Computed values

| Crystal | Space group | Functional | Raman shift Δν̃ of the most intense peak [1/cm] | Area percentage of the strongest Raman peak | Absolute Raman efficiency of the dominant peak [×10⁻⁹ per cm per sr] | Raman efficiency (total) [×10⁻⁹ per cm per sr] | Mean ε∞ | expt. |
|---|---|---|---|---|---|---|---|---|
| WO₃ | No. 14 | DFT (r2SCAN) | 61 | 16 | 3900 | 24000 | 5.35 | WO3 (phase not stated): electronic permittivity 5 (298 K, evaporated film) |
| C₁₂H₆N₄O₂Zn | No. 7 | r2SCAN+rVV10 and r2SCAN | 1532 | 10 | 310 | 3200 | 3.32 | - |
| kermesite (Sb₂OS₂) | No. 2 | r2SCAN+rVV10 and r2SCAN | 319 | 20 | 4100 | 20000 | 7.81 | - |
| HgCd₂S₃ | No. 36 | r2SCAN+rVV10 and r2SCAN | 209 | 25 | 200 | 790 | 6.33 | - |
| LaSi₃N₅ | No. 19 | DFT (r2SCAN) | 107 | 15 | 48 | 330 | 4.98 | - |
| La₂TiO₅ | No. 62 | DFT (r2SCAN) | 61 | 39 | 950 | 2400 | 4.24 | - |
| POF | No. 4 | r2SCAN+rVV10 and r2SCAN | 583 | 33 | 160 | 480 | 2.69 | - |
| half-Heusler HfCoBi | - | DFT (r2SCAN) | 219 | 83 | 7800 | 9400 | 18.21 | - |
| Ba₂ZnSe₂F₂ | No. 115 | DFT (r2SCAN) | 210 | 29 | 81 | 280 | 4.57 | - |
| AgBiP2Se6 | R-3 | r2SCAN+rVV10 and r2SCAN | 143 | 22 | 6400 | 29000 | 9.01 | - |
| ZnBeSe2 | Pmn21 | DFT (r2SCAN) | 174 | 42 | 220 | 520 | 5.99 | - |
| LaGa₃(BO₃)₄ | No. 155 | DFT (r2SCAN) | 374 | 13 | 6.9 | 51 | 3.40 | - |
| Ca₄TiN₄ | No. 2 | DFT (r2SCAN) | 87 | 13 | 150 | 1200 | 5.65 | - |
| Mg₃TeO₆ | No. 146 | DFT (r2SCAN) | 719 | 76 | 270 | 350 | 3.23 | - |
| NaHg2O2I | P6222 | DFT (r2SCAN) | 438 | 88 | 1400 | 1500 | 4.85 | - |
| MgSnN₂ | No. 122 | DFT (r2SCAN) | 559 | 63 | 730 | 1200 | 5.65 | - |
| α-Si₃N₄ | - | DFT (r2SCAN) | 262 | 26 | 16 | 60 | 4.02 | Si3N4 (amorphous): electronic permittivity 4.2 |
| θ-AlF₃ | - | DFT (r2SCAN) | 430 | 52 | 2.3 | 4.4 | 1.85 | - |
| niocalite (Ca₇NbSi₄O₁₇F) | - | DFT (r2SCAN) | 761 | 20 | 48 | 240 | 2.99 | - |
| GeO | No. 19 | DFT (r2SCAN) | 254 | 24 | 4100 | 17000 | 6.38 | - |
| Ga₂S₃ | No. 44 | DFT (r2SCAN) | 215 | 62 | 1500 | 2400 | 5.47 | Ga2S3 (γ, F-43m): electronic permittivity 5.8 (298 K, infrared reflectivity) |
| Bi12TiO20 | I23 | DFT (r2SCAN) | 324 | 21 | 760 | 3600 | 5.70 | - |
| CaBi₂HfO₆ | No. 146 | DFT (r2SCAN) | 72 | 31 | 1000 | 3200 | 5.02 | - |
| CsBiSiS4 | P21/c | r2SCAN+rVV10 and r2SCAN | 79 | 35 | 2300 | 6600 | 5.23 | - |